Simulation summary

compound & space group & functional & remark & hole eff. mass (directional harmonic avg.) [m_e] \\
\hline
BaSrPtO3 & C2/m, monoclinic & AM05 & doubtful: the gap is so narrow that the bands may be inverted & 1.493 \\